| compound | space group | method | magnetic hardness parameter √(K/(μ₀M_s²)) | upper bound on (BH)_max [kJ/m³] | total spin magnetisation (μ₀M_spin) [T] |
|---|---|---|---|---|---|
| NbNi9Cu2 | P4/mmm | r2SCAN+SOC | 1.92 | 17 | 0.29 |
| LaHf$_{2}$Co$_{9}$ | R$\bar{3}$m | r2SCAN+SOC | 1.44 | 132 | 0.81 |
| YZrNi$_{10}$ | Pmmm | r2SCAN+SOC | 1.58 | 12 | 0.25 |
| ScNb$_{2}$Fe$_{9}$ | R$\bar{3}$m | r2SCAN+SOC | 0.53 | 336 | 1.30 |